formula & symmetry & functional & result \\
\hline
HfPZr$_2$ & Cmcm, #63 & r2SCAN & interband contribution to ε$_2$ at 0.5 eV 29; interband contribution to ε$_2$ at 0.75 eV 25; interband contribution to ε$_2$ at 1 eV 25; interband contribution to ε$_2$ at 1.25 eV 27; interband contribution to ε$_2$ at 1.5 eV 30; interband contribution to ε$_2$ at 2 eV 24 \\
Mg4In5Sn2 & P2/m & r2SCAN & interband contribution to ε$_2$ at 3 eV 10; interband contribution to ε$_2$ at 5 eV 1.8 \\